{"formula": "Sc3Ta2NbC6", "sg": "C2/m", "xc": "DFT-r2SCAN", "elastic stiffness C11 [GPa]": 495, "elastic stiffness C12 [GPa]": 117, "elastic stiffness C13 [GPa]": 119, "elastic stiffness C22 [GPa]": 496, "elastic stiffness C23 [GPa]": 120, "elastic stiffness C33 [GPa]": 465}
{"formula": "cubic TiTaCrIr", "sg": "F4̄3m", "xc": "DFT-HSE06", "calculated bandgap [eV]": 0.00}
{"formula": "BaPr2NiO5", "sg": "Immm", "xc": "DFT-HSE06", "remark": "4f levels left out", "calculated minimum direct band gap [eV]": 3.67}
{"formula": "orthorhombic Na₂AgMnF₈", "sg": "Cmmm", "xc": "r2SCAN+U", "nearest-neighbour Mn–F distance [Å]": 1.80, "nearest-neighbour Ag–F distance [Å]": 2.00, "nearest-neighbour Na–F distance [Å]": 2.22}
{"formula": "monoclinic La₂ZnTiO₆", "sg": "P2₁/c", "case": "point defect Zn_La, growth conditions giving the lowest defect formation energy", "xc": "r2SCAN with HSE06 band edges", "E_f(q = +1, E_F = E_VBM) [eV]": 2.13, "E_f(q = -1, E_F = E_VBM) [eV]": 3.24}
{"formula": "orthorhombic Ba₆ZrTe₃Se₅", "sg": "Fmm2", "xc": "DFT (LDA)", "electron effective mass [m_0]": 0.62}
{"formula": "trigonal SrLa₂Bi₃", "sg": "P3̄m1", "xc": "r2SCAN+rVV10", "mean energy for a set of vacant lattice sites [eV]": 2.16}
{"formula": "tetragonal Fe₂NiB₂", "sg": "P4/mbm", "xc": "DFT-r2SCAN", "remark": "doubtful", "atomic volume [Å³/atom]": 8.6}